r2SCAN+rVV10 gives Au (111) on an YF3 (010) substrate a spacing of 2.77 Å. r2SCAN+rVV10 predicts that Ni (111) on a CdF2 (111) substrate has a spacing of 2.09 Å. r2SCAN+rVV10 predicts that Pd (001) on an YVO4 (100) substrate has a spacing of 1.89 Å. r2SCAN+rVV10 predicts that Ni (111) on a N-terminated Ta2N (−12−11) substrate has a spacing of 1.22 Å. r2SCAN+rVV10 predicts that W (110) on a NaF (001) substrate has a spacing of 2.40 Å. r2SCAN+rVV10 predicts that Bi(0001) on HfO2(110) (polar orthorhombic hafnia structure) has a spacing of 2.35 Å. r2SCAN+rVV10 gives Pt (001) on a Sr-terminated SrHfO3 (101) substrate a spacing of 2.41 Å.